Computed values

Fr2ReI6 (francium rhenium iodide) (Fm-3m, #225) was studied in r2SCAN+rVV10, where its cell volume V equals 1516 Å³ and its number of atoms in the cell equals 36. Within rev-vdW-DF2, WSeTe (P-6m2, #187) is found to have a cell volume V of 137.5 Å³ and a number of formula units Z of 2. LaHCl2 (P63/mmc) was studied in optB88-vdW, where its cell volume V equals 180.5 Å³ and its number of atoms in the cell equals 8. Within DFT-LDA, the La-Sc-Sn compound La2ScSn2 (Immm, #71) is found to have a cell volume V (10 atoms) of 288.4 Å³.